Computed values

ScCu4Au (space group No. 216) / DFT-PBEsol / Poisson's ratio (Hill average): 0.340 / longitudinal speed of sound in a polycrystal: 4.674 km/s / transverse speed of sound in a polycrystal: 2.302 km/s / elastic Debye temperature: 323.2 K
Cs2AgPbF6 (space group No. 225) / DFT-HSE06 / Poisson's ratio (Hill average): 0.353 / longitudinal speed of sound in a polycrystal: 3.201 km/s / transverse speed of sound in a polycrystal: 1.524 km/s / elastic Debye temperature: 187.4 K
PtZn3 (space group No. 25) / DFT-PBEsol / Poisson's ratio (Hill average): 0.344 / longitudinal speed of sound in a polycrystal: 4.317 km/s / transverse speed of sound in a polycrystal: 2.108 km/s / elastic Debye temperature: 293.2 K
AuSnIn2 (space group Pm) / DFT-PBEsol / Poisson's ratio (Hill average): 0.400 / longitudinal speed of sound in a polycrystal: 2.877 km/s / transverse speed of sound in a polycrystal: 1.174 km/s / elastic Debye temperature: 136.7 K
Ba2MgSeO6 (space group No. 225) / AM05 / Poisson's ratio (Hill average): 0.241 / longitudinal speed of sound in a polycrystal: 6.031 km/s / transverse speed of sound in a polycrystal: 3.522 km/s / elastic Debye temperature: 500.4 K
La2MgPb (space group Fm-3m) / DFT-PBEsol / Poisson's ratio (Hill average): 0.331
TaRuFeIn (space group No. 216) / DFT-HSE06 / Poisson's ratio (Hill average): 0.255 / longitudinal speed of sound in a polycrystal: 5.712 km/s / transverse speed of sound in a polycrystal: 3.277 km/s / elastic Debye temperature: 439.8 K